Computed values

compound	space group	system	functional	result
C$_{12}$H$_9$CdCl$_2$N$_3$	P-1, no. 2	-	r²SCAN+rVV10	volume 10.8 Å³ per atom
La$_6$CrGe$_2$S$_{14}$	P1, no. 1	T/K = 600	r²SCAN	cubic forces at classical thermal displacements percent of harmonic 25; four phonon percent of heat carrying phonons scattering 18; tunnelling percent of conductivity 32
(110)-oriented RuCo$_2$Al$_3$ surface	P4/mmm, no. 123	6.1 Å slab	HSE12	calculated band gap 0.00 eV
CH2ClF	P21	at 4 GPa	HSE06+BSE	binding energy of the lowest direct exciton 2.699 eV; energy of the lowest bright exciton 6.131 eV; refractive index at 589 nm with excitons 1.714
HfTe	I4$_1$md, no. 109	-	r²SCAN	volume 23.5 Å³ per atom
antifluorite Li$_2$Se	-	-	DFT-LDA	calculated band gap 3.00 eV
YLu$_3$Cu$_4$C$_4$	Fmm2, no. 42	-	GGA-PBEsol	volume 14.7 Å³ per atom
BaMg$_4$AgIn$_2$	R-3m, no. 166	-	r²SCAN	electrons per atom (filled shells, Ba 5p) 6.0; band centre from the Fermi level (filled shells, Ba 5p) -14.03 eV; electrons per atom (filled shells, Ag 4d) 9.9; band centre from the Fermi level (filled shells, Ag 4d) -5.47 eV; electrons per atom (filled shells, In 5s) 1.6; band centre from the Fermi level (filled shells, In 5s) -5.64 eV
CdH$_2$P$_2$O$_7$	C2/c, no. 15	-	r²SCAN	elastic constant (C44) 34.6 GPa; elastic constant (C55) 38.2 GPa; elastic constant (C66) 28.1 GPa; elastic constant (C15) -34.8 GPa; elastic constant (C25) -2.6 GPa; elastic constant (C35) -7.4 GPa
VGaF$_6$	R-3, no. 148	(0001) in-plane biaxial strain of +2.25%	r²SCAN	volume 12.4 Å³ per atom
Ta$_9$O$_{21}$(PO$_4$)	I-4, no. 82	-	r²SCAN	electrons per atom (filled shells, Ta 5d) 2.3; band centre from the valence band top (filled shells, Ta 5d) -3.85 eV; electrons per atom (filled shells, P 3p) 1.0; band centre from the valence band top (filled shells, P 3p) -5.36 eV; electrons per atom (filled shells, O 2p) 4.9; band centre from the valence band top (filled shells, O 2p) -2.61 eV
BiMg30NiO32	Pmmm	-	r²SCAN+U	field gradient Vzz (Bi) -5.31 ×10²¹ V/m²; field gradient's asymmetry (Bi) 0.82; quadrupole coupling size (Bi) 54.1 MHz; highest NQR line (Bi) 8.51 MHz; field gradient Vzz (Ni) 28.5 ×10²¹ V/m²; field gradient's asymmetry (Ni) 0.11